First-principles data

CoMgCr4O8 (space group F-43m, no. 216) was studied in PET-OMat-S (machine-learned potential) (remark: not the ground state), where its volume of the conventional unit cell (Z = 4) equals 611.0 Å³ and its volume per atom equals 10.91 Å³. Within optB88-vdW, Lu5In3 (space group P63/mcm, no. 193) is found to have a unit-cell volume (Z = 2) of 426.9 Å³. Within SevenNet-l3i5 (machine-learned potential), NiCuAl4 (space group P4/mmm, no. 123) is found to have a unit cell volume (6 atoms) of 95.17 Å³. TaNb3C2N2 (space group Cm, no. 8) was studied in PET-OMat-S (machine-learned potential), where its cell volume (16 atoms) equals 208.8 Å³. Within PET-OMat-S (machine-learned potential), Co2Al (space group Cmmm, no. 65) is found to have a unit-cell volume (12 atoms) of 137.3 Å³. Within r²SCAN, Cs2ZrCl6 (space group P-3m1, no. 164) is found to have a volume of the conventional unit cell (9 atoms) of 282.7 Å³. Within r2SCAN-L, B2 MgAg (space group Pm-3m, no. 221) is found to have a unit cell volume (2 atoms) of 36.31 Å³ and a volume per atom of 18.16 Å³. In2Ga3AlP6 (space group P3m1) was studied in r²SCAN, where its unit cell volume equals 265.1 Å³ and its number of atoms in the cell equals 12. K3B6O10Br (space group R3m, no. 160) was studied in HSE06+D3, where its volume of the unit cell (hexagonal axes) equals 768.6 Å³ and its number of atoms in the cell equals 60. Within r²SCAN, ErAu2In (space group Fm-3m) is found to have a volume of the unit cell of 328.0 Å³ and a number of atoms in the cell of 16. Within MACE-MPA-0 (machine-learned potential), Pb2HfRuO6 (space group P4mm, no. 99) is found to have a unit cell volume (Z = 1) of 137.9 Å³. ZrSeS (space group P3m1) was studied in r2SCAN0, where its unit cell volume (3 atoms) equals 76.38 Å³. Within GFN1-xTB (tight binding), Sn4SiGe3 (space group P3m1, no. 156) is found to have a volume of the conventional unit cell of 224.7 Å³ and a number of formula units Z of 1. GdFe2Ni3 (space group P6/mmm, no. 191) was studied in GGA-PBE, where its cell volume V equals 85.68 Å³ and its number of formula units Z equals 1. Within GGA-PBE, Pt3Co5Si8 (space group Cm, no. 8) is found to have a cell volume V of 419.4 Å³ and a number of formula units Z of 2. Within r²SCAN, TiV3Co4Si4 (space group Pm, no. 6) is found to have a cell volume V (12 atoms) of 144.2 Å³. Within r²SCAN, In3Ga2As5 (space group R3m, no. 160) is found to have a unit cell volume (hexagonal axes) of 786.0 Å³, a number of formula units Z of 3 and a volume per atom of 26.20 Å³. C14H12O8SZn (space group P2/c) was studied in r2SCAN+rVV10, where its unit cell volume equals 691.9 Å³ and its number of formula units Z equals 2. Within r²SCAN, cubic antiperovskite La3AlN is found to have a unit cell volume of 132.7 Å³ and a number of formula units Z of 1. Within DFT-LDA, Pt5PdGe2Si (space group Amm2, no. 38) is found to have a conventional cell volume of 263.8 Å³, a number of atoms in the cell of 18 and a volume per atom of 14.66 Å³. LiMgVF7 (space group C2, no. 5) was studied in r2SCAN+U, where its cell volume V (Z = 4) equals 440.8 Å³. Within rev-vdW-DF2, InSiS3 (space group P-31m, no. 162) is found to have a unit cell volume of 218.6 Å³, a number of formula units Z of 2 and a volume per atom of 21.86 Å³. Within GGA-PBEsol, TaPtCuAl (space group F-43m, no. 216) is found to have a cell volume of 236.9 Å³ and a number of formula units Z of 4. Within r²SCAN, BaZnPb (space group P63/mmc, no. 194) is found to have a unit cell volume (Z = 2) of 198.1 Å³.